First-principles data

MACE-MPA-0+D3(BJ) (machine-learned potential) gives Sr2AsPS6 in R3 a ΔEf of -1.05 eV atom⁻¹.

r2SCAN+rVV10 predicts that monoclinic Pb3Na2I8 in #12 has a ΔEf of -0.93 eV atom⁻¹.

HSE predicts that cubic CuAu7 in #225 has a ΔEf of -0.01 eV atom⁻¹.

DFT-LDA predicts that NbVPt8 in Cmmm (remark: doubtful: it includes the strain energy of another functional's geometry) has a ΔEf of -0.32 eV atom⁻¹.

r²SCAN predicts that Sc2PdCu in P4/mmm has a ΔEf of -0.61 eV atom⁻¹.

GGA-PBEsol predicts that IrCo5Ni in Cmmm has a ΔEf of 0.04 eV atom⁻¹.

r2SCAN+rVV10 predicts that LiTl3Pa2Se6 in C2/m has a ΔEf of -1.15 eV atom⁻¹.

r2SCAN+rVV10 predicts that cubic AgCu4Nd in #216 has a ΔEf of -0.18 eV atom⁻¹.

DFT-LDA predicts that tetragonal Sb2CrO2Se3 in #139 (remark: doubtful: it includes the strain energy of another functional's geometry) has a ΔEf of -0.68 eV atom⁻¹.

r2SCAN+rVV10 predicts that monoclinic Zr2Te3 in #11 has a ΔEf of -1.07 eV atom⁻¹.

WC predicts that tetragonal AlMnGe in #107 has a ΔEf of -0.24 eV atom⁻¹.

PET-OMat-S (machine-learned potential) predicts that trigonal Cd6S5Te in #156 has a ΔEf of -0.59 eV atom⁻¹.